Calculated properties

Q: What does r2SCAN give for K2UTiN4 (P2/m)?
A: The occupation n_3d per Ti atom is 2.2, the occupied Ti 3d band center relative to the valence band maximum is -2.81 eV, the occupation n_2p per N atom is 4.0 and the occupied N 2p band center relative to the valence band maximum is -2.48 eV.

Task: estimate the MACE-MPA-0 (machine-learned potential) result for YPdCu4 (R3m).
Answer: lowest optical phonon frequency at Γ (imaginary shown as negative) 78.01 1/cm

Task: estimate the r2SCAN result for Rh4CuZn5 (P4/mmm).
Answer: ρ × λ (worst axis) 18.4 ×10⁻¹⁶ Ω m²

Q: What does r2SCAN+U give for Cs2NaTiF6 (C2/m)?
A: The E_hull is 0.0 meV atom⁻¹ and the ρ is 4.33 g/cm3.

Task: estimate the r2SCAN+rVV10 result for C4H14Cl2NO8Sm (P21).
Answer: CBM effective mass 2.40 m0

Q: What does r2SCAN+U give for the (111) facet of CrO (Cccm) (terminated by O over 2 Cr, from the bulk band edges)?
A: The surface EA is 2.98 eV.

Q: What does r2SCAN+U+rVV10 give for RbCrCl3 (P-1) (at 300 K)?
A: The median speed of heat-carrying phonons along the highest-κ direction is 1.5 km/s and the median heat-carrier lifetime in the most thermally conductive direction is 1.4 ps.

Q: What does r2SCAN give for DyTmCu2O4 (P-3m1)?
A: The mean atomic volume is 14.9 A^3/atom.

Q: What does r2SCAN+U shifted to the HSE06 gap give for CaV4O8 (Cm)?
A: The refractive index in the long-wavelength limit is 2.65, the optical dielectric constant is 7.02, the n at 589 nm is 2.36, the double refraction at long wavelengths is 0.155, the birefringence at a wavelength of 589 nm is 1.181 and the photon energy at which the direct absorption coefficient reaches 1 μm⁻¹ is 1.46 eV.

Q: What does r2SCAN give for Na3Cr2PuS6 (C2/m)?
A: The E_hull is 44 meV atom⁻¹, the crystal binding energy relative to isolated atoms is 4.05 eV/atom, the ρ is 4.27 g/cm3 and the formation energy E_f calculated with spin–orbit coupling (SOC) is -1.442 eV/atom.

Task: estimate the r2SCAN result for the (101) facet of Ca5PdAg4 (P4/mmm) (14.1 Å film).
Answer: density of states within about 0.2 eV of the Fermi energy 0.533 states/eV per atom

Q: What does r2SCAN+rVV10 give for I41md NbP(001) on P63/mmc Zr(0001), fit 4?
A: The shortest interfacial contact distance is 2.75 Å.